Compound; Space group; Functional; Remark; Result
hexagonal SnAuTi4C2; P-6m2; MS-B86bl; -; unit-cell volume (Z = 1) 115.0 Å³
orthorhombic SnCr2V; Ama2; DFT (PBE); -; "unit-cell volume (16 atoms) 236.3 Å³; volume per atom 14.77 Å³"
orthorhombic InGa3As3Bi; Amm2; DFT (PBEsol); -; "unit-cell volume 418.2 Å³; number of formula units Z 2"
trigonal AlGa3N4; P3m1; GFN1-xTB (tight binding); -; "unit-cell volume 102.5 Å³; number of formula units Z 1"
Ca2AgGaN; P21/m; DFT (r2SCAN); -; unit-cell volume (Z = 2) 197.0 Å³
monoclinic barium selenite; P2_1/m; DFT (PBE); -; "unit-cell volume 182.2 Å³; number of atoms in the cell 10; volume per atom 18.22 Å³"
MgInAl2AsSe4; P1; r²SCAN+rVV10; -; unit-cell volume (Z = 2) 464.4 Å³
orthorhombic LaCa3Se4; Cmmm; DFT (PBEsol); -; "unit-cell volume 412.4 Å³; number of atoms in the cell 16; volume per atom 25.77 Å³"
trigonal VHf2Se4Te2; P3m1; r²SCAN+D3(BJ); -; unit-cell volume (9 atoms) 230.8 Å³
orthorhombic Ni2ZrHfGe2; Pmn2_1; DFT (PBEsol); -; "unit-cell volume 180.7 Å³; number of formula units Z 2; volume per atom 15.06 Å³"
tetragonal Al2PSb; P-4m2; PET-OMAD-S (machine-learned potential); -; "unit-cell volume 97.71 Å³; number of atoms in the cell 4; volume per atom 24.43 Å³"
tetragonal ZnMg5Se6; P4/mmm; MACE-MPA-0 (machine-learned potential); -; unit-cell volume (12 atoms) 247.0 Å³
tetragonal InNi4Ce2Si3; P-4m2; SevenNet-l3i5 (machine-learned potential); -; "unit-cell volume 163.0 Å³; number of atoms in the cell 10"
tetragonal MnFeLaSi2; I-4m2; DFT (r2SCAN); doubtful; unit-cell volume (10 atoms) 175.1 Å³
HfP2S6; Fdd2; r²SCAN+rVV10; -; "unit-cell volume 1879 Å³; number of atoms in the cell 72"
tetragonal Cu2Ag5; I4/mmm; PET-MAD-S 1.6 (machine-learned potential); -; "unit-cell volume 219.6 Å³; number of formula units Z 2"
orthorhombic Sn2SSe; Pmn2_1; DFT (LDA); -; unit-cell volume (8 atoms) 196.1 Å³
monoclinic AlIn3N2P2; Pm; PET-OMat-S (machine-learned potential); -; "unit-cell volume 170.7 Å³; number of formula units Z 1"
cubic InCsBr3; Fm-3m; DFT (PBEsol); -; "unit-cell volume 1469 Å³; number of formula units Z 8"
orthorhombic CdCuBS3; C222_1; HSEsol; -; "unit-cell volume (Z = 4) 406.3 Å³; volume per atom 16.93 Å³"
Hf4TiVN4; Cm; DFT (r2SCAN); -; "unit-cell volume (20 atoms) 255.0 Å³; volume per atom 12.75 Å³"
trigonal MoVP2; P3m1; DFT (r2SCAN); -; unit-cell volume (16 atoms) 221.8 Å³
monoclinic CuBaSbTe3; P2_1/m; hybrid DFT (HSE06); -; "unit-cell volume (Z = 2) 393.6 Å³; volume per atom 32.80 Å³"
monoclinic Co2Ba2P2N; C2/m; DFT (r2SCAN); -; "unit-cell volume 271.6 Å³; number of formula units Z 2"
monoclinic hafnium titanate; P2_1/c; PBEsol+U; -; "unit-cell volume 137.1 Å³; number of atoms in the cell 12"
orthorhombic AgSr2; Pnma; PET-OMAD-S (machine-learned potential); -; unit-cell volume (12 atoms) 438.0 Å³
tetragonal Zn2PtMg3; P4/mmm; DFT (r2SCAN); -; unit-cell volume (6 atoms) 100.1 Å³
LiSi8; I-42m; DFT (r2SCAN); -; unit-cell volume (Z = 2) 330.1 Å³
orthorhombic Ta3TiSi2; Cmmm; DFT (r2SCAN); -; "unit-cell volume (Z = 4) 380.4 Å³; volume per atom 15.85 Å³"
tetragonal HgAg2SiTe4; I-42m; DFT (r2SCAN); -; "unit-cell volume (Z = 2) 505.3 Å³; volume per atom 31.58 Å³"
platinum; -; DFT (PBE); -; unit-cell volume (4 atoms) 62.47 Å³
trigonal Ag4Li2Te3; P-3m1; r²SCAN+D4; -; unit-cell volume (Z = 1) 216.9 Å³